Simulation summary

Crystal  Symmetry  System  Method  Remark  Photon energy at which absorption reaches 1 per μm [eV]
orthorhombic SrY2O4  Pnma, No. 62  -  r2SCAN with independent particles and HSE06's gap, where absorption reaches 1 per μm  0.65 eV above the gap  5.99
tetragonal Nb9O21(AsO4)  I-4, No. 82  gap: HSE06, wavelength: 589, thickness: 500  r2SCAN with independent particles and HSE06's gap, where absorption reaches 1 per μm  by direct transitions alone, 0.53 eV above the indirect gap  4.26
TiV2O4  Fd-3m  gap: own, wavelength: 589, thickness: 500  r2SCAN+U with independent particles and r2SCAN+U's gap, where absorption reaches 1 per μm  by direct transitions alone, 0.12 eV above the indirect gap  1.44
orthorhombic Ba2YInTe5  Cmc21, No. 36  gap: HSE06, wavelength: 750, thickness: 500  r2SCAN with independent particles and HSE06's gap, where absorption reaches 1 per μm  -  1.55